We ran MACE-MPA-0 (machine-learned potential) on CoPtPd4Ni2 (R3m) and found that its unit cell volume (hexagonal axes) is 335.6 Å³ and its number of formula units Z is 3.